We ran DFT (r2SCAN) on IrNi$_2$Sc$_3$Sn$_3$ (P-62m) and found that its intensity reflection coefficient at 450 nm is 44 %, its intensity reflection coefficient at 550 nm is 55 %, its intensity reflection coefficient at 633 nm is 52 % and its intensity reflection coefficient at 650 nm is 52 %.
We ran DFT (r2SCAN) on Cr$_4$RuV$_5$ (P4/mmm) and found that its intensity reflection coefficient at 450 nm is 60 %, its intensity reflection coefficient at 550 nm is 58 %, its intensity reflection coefficient at 633 nm is 56 % and its intensity reflection coefficient at 650 nm is 55 %.
When MgZr9In2 (P4/mmm) is calculated with DFT (r2SCAN), the intensity reflection coefficient at 450 nm is 52 %, the intensity reflection coefficient at 550 nm is 54 %, the intensity reflection coefficient at 633 nm is 58 % and the intensity reflection coefficient at 650 nm is 59 %.
We ran DFT (r2SCAN) on Cu$_4$Pt$_5$Zn (P4/mmm) and found that its intensity reflection coefficient at 450 nm is 54 %, its intensity reflection coefficient at 550 nm is 57 %, its intensity reflection coefficient at 633 nm is 64 % and its intensity reflection coefficient at 650 nm is 65 %.